Calculated properties

Sr8Mn2FeN8 [C2/m, monoclinic] was studied in r2SCAN, where its minimum site-exchange energy of two unlike atoms equals 0.77 eV. Fe13Ge2 [C2/m, monoclinic] (elements: metals) was studied in r2SCAN, where its minimum site-exchange energy of two unlike atoms equals 0.18 eV.